1. Ta2NbNi9 [I4/mmm, #139]: DFT (r2SCAN) conventional cell volume 288.5 Å³, number of atoms in the cell 24
2. LaPd2As2 [P4/mmm, #123]: PW91 conventional cell volume 102.2 Å³, number of formula units Z 1
3. K6Yb3P5S20 [C2/c, #15]: DFT (PBE) conventional cell volume 8106 Å³, number of formula units Z 8
4. rock-salt potassium iodide: DFT (PBE) conventional cell volume (Z = 4) 370.5 Å³, volume per atom 46.31 Å³
5. ZnGeSe [P3m1, #156]: DFT (r2SCAN) conventional cell volume 58.72 Å³, number of atoms in the cell 3
6. YPO4·2H2O [C2/c, #15]: HSE06+D3 conventional cell volume (48 atoms) 452.2 Å³, volume per atom 9.420 Å³
7. AgBr [P3m1]: hybrid DFT (HSE06) conventional cell volume (Z = 6) 364.1 Å³
8. Ga2GeTe [I-42d, #122]: HSEsol conventional cell volume (16 atoms) 414.1 Å³
9. IrPd [I41/amd]: DFT (r2SCAN) conventional cell volume 115.3 Å³, number of atoms in the cell 8
10. Ta4Ga2CN [P-3m1, #164]: DFT (r2SCAN) conventional cell volume 111.0 Å³, number of formula units Z 1, volume per atom 13.88 Å³
11. Gd3ScS6 [Pmn21, #31]: DFT (PBE) conventional cell volume (20 atoms) 424.4 Å³
12. Zn8Si8Sb3As12P [C2, #5]: r2SCANh conventional cell volume 1424 Å³, number of formula units Z 2, volume per atom 22.25 Å³
13. Ag4Br3Cl [Pm-3m]: SevenNet-0 (machine-learned potential) conventional cell volume (8 atoms) 195.6 Å³, volume per atom 24.45 Å³
14. ZrSe [P4/nmm, #129]: DFT (r2SCAN) conventional cell volume (4 atoms) 83.76 Å³
15. BaSrTiRuO6 [F-43m, #216]: DFT (PBEsol) conventional cell volume 487.0 Å³, number of atoms in the cell 40, volume per atom 12.17 Å³
16. C14H10N4O4 [P-1, #2]: r2SCAN+D3(BJ) conventional cell volume 323.8 Å³, number of atoms in the cell 32
17. Au2HgGeS2Te2 [Fmm2]: hybrid DFT (HSE06) conventional cell volume (Z = 4) 870.3 Å³
18. Cu2ZnSnS2TeSe [Cm, #8]: DFT (LDA) conventional cell volume (16 atoms) 346.7 Å³
19. Hf5ScAu8 [Amm2, #38]: DFT (PBEsol) conventional cell volume 518.2 Å³, number of formula units Z 2, volume per atom 18.51 Å³
20. InSn3Ge4 [P-43m, #215]: DFT (r2SCAN) conventional cell volume 230.4 Å³, number of atoms in the cell 8, volume per atom 28.80 Å³
21. Ni9Co2O12 [C2/m]: r2SCAN+U conventional cell volume (Z = 2) 424.6 Å³
22. SrCaCr2O8 [C2/m]: CHGNet 0.3.0 (machine-learned potential) conventional cell volume 374.5 Å³, number of atoms in the cell 24
23. CdHgZn2Te4 [Cm]: PET-MAD-S 1.6 (machine-learned potential) conventional cell volume 508.9 Å³, number of formula units Z 2, volume per atom 31.81 Å³
24. In [Pm-3m]: revPBE conventional cell volume 30.67 Å³, number of atoms in the cell 1
25. KZrF5 [Immm, #71]: PET-MAD-S 1.6 (machine-learned potential) conventional cell volume (14 atoms) 281.1 Å³
26. Hf5Sn2Se12 [C2/m]: r2SCAN+rVV10 conventional cell volume (Z = 2) 1073 Å³, volume per atom 28.24 Å³
27. Er6MnBi2 [P-62m, #189]: r2SCAN+rVV10 conventional cell volume 245.5 Å³, number of atoms in the cell 9
28. potassium dithioferrate [C2/c, #15]: DFT (r2SCAN) conventional cell volume 400.3 Å³, number of formula units Z 4, volume per atom 25.02 Å³
29. Ca4IrO6 [R-3c, #167]: DFT (r2SCAN) conventional cell volume (hexagonal axes) 839.5 Å³, number of formula units Z 6
30. Mn2STe [P-6m2]: PET-OMat-S (machine-learned potential) conventional cell volume 75.12 Å³, number of formula units Z 1
31. Ni4InSb [C2/m, #12]: MACE-MPA-0 (machine-learned potential) conventional cell volume 168.4 Å³, number of formula units Z 2
32. Pd6BiAs [C2/m, #12]: DFT (PBEsol) conventional cell volume (Z = 2) 255.2 Å³